| Compound | Symmetry | Functional | Result |
|---|---|---|---|
| Ba2MgAs2 | Ibam | r2SCAN+rVV10 | unit cell volume 633.6 Å³; number of atoms in the cell 20 |
| Fe5AlB2 | I4/mcm | DFT-r2SCAN | unit cell volume 326.1 Å³; number of atoms in the cell 32; volume per atom 10.19 Å³ |